crystal	space group	system	theory	remark	result
C54 Al₂Ru	-	(100) biaxial strain, ε_∥ = +1%, ε_⊥ = 0	PBEsol	-	min. optical phonon freq. at Γ (imag. as negative) 130.3 cm^-1
SrLaNi10	Pmmm	-	r2SCAN	-	Ni–Ni nearest-neighbor distance 2.41 angstrom; nearest-neighbour bond length d(La–Ni) 2.85 angstrom; nearest-neighbour bond length d(Sr–Ni) 2.90 angstrom
Sn₂Pd₂NbSc	Pmn2₁, orthorhombic	-	r2SCAN	-	rms displacement u_rms of Sc along [100] at T = 298 K 0.075 angstrom; RMS atomic displacement (Sc, b axis, 298 K) 0.077 angstrom; rms displacement of Sc along c at 298 K 0.075 angstrom; rms displacement u_rms of Nb along [100] at T = 298 K 0.066 angstrom; RMS atomic displacement (Nb, b axis, 298 K) 0.066 angstrom; rms displacement of Nb along c at 298 K 0.066 angstrom
(110) Nd₂PbSi₂Se₈ surface	C2/c, monoclinic	-	r²SCAN+rVV10	-	γ_surf 0.4 J m⁻²
Ti4RuPd	P4/mmm	-2% biaxial strain in the (001) plane	PBEsol	-	min. optical phonon freq. at Γ (imag. as negative) 105.5 cm^-1
(001) CoMo₅Ta₆ surface	Immm, orthorhombic	t_film = 6.7 Å	r²SCAN+rVV10	-	γ_surf 3.3 J m⁻²
C₉H₈AgN₅O₃S₂	P2₁, monoclinic	-	r²SCAN+rVV10	-	incompressibility 17 GPa
MgAuO2	Cmmm	at 300 K	r2SCAN	-	size of cubic forces relative to harmonic forces in per cent for classical thermal motion 15; percent 4-phonon contribution to τ⁻¹ of heat-carrying phonons 8; Wigner coherence term as a percentage of total κ_L 2
Cu₀.₇₅Ag₀.₂₅CrSe₂	R3m, rhombohedral	random mixed crystal	r2SCAN	-	avg. NN spacing (Cu–Cr) 2.80 angstrom; avg. NN spacing (Cu–Se) 2.46 angstrom; avg. NN spacing (Ag–Cr) 2.95 angstrom; avg. NN spacing (Ag–Se) 2.62 angstrom
Na₈As₂Se	C2/m, monoclinic	-	r²SCAN+rVV10 shifted to the HSE06 gap	-	calculated onset–gap separation (E_onset − E_gap) 0.29 eV; lowest photon energy with direct absorption coefficient α_dir ≥ 10 μm⁻¹ 2.30 eV; α at 589 nm (direct transitions only) 8.2 per μm; theoretical maximum power conversion efficiency of a 0.5 μm thick solar cell from direct absorption 22.4 %
WSnCu₆Se₈	F-43m, cubic	selenium vacancy, crystallographic site 16e at (0.38, 0.38, 0.38), synthesis conditions most favoring the defect	r²SCAN with HSE06 band edges	further charges may be stable	formation energy E_f of the defect with charge 0 for a Fermi level at the top of the valence band 1.32 eV
AlGaAu₂Sr	I-4m2, tetragonal	-	HSE06	-	DOS near E_F (about ±0.2 eV) 0.406 states/eV per atom
CrMg₂CaN₄	Pmn2₁, orthorhombic	-	r2SCAN	-	percent change in lattice parameter a per 1% change in volume 0.08; percentage b-axis strain at 1% volumetric strain 0.47; Δc/c (%) per 1% ΔV/V 0.45
UPbRb₂Se₄	P2/m, monoclinic	-	r²SCAN+rVV10	-	max. atomic-sphere spin moment m_s 2.01 μB
C₁₀H₂₀CuN₂O₄	P1, triclinic	-	r²SCAN+rVV10	-	Cu magnetic moment 0.65 μB
Ga₃K	I-4m2, tetragonal	neutral gallium vacancy, Wyckoff position 8i (0.31, 0, 0.39), Ga-rich limit	r2SCAN	-	unrelaxed formation energy E_f 1.56 eV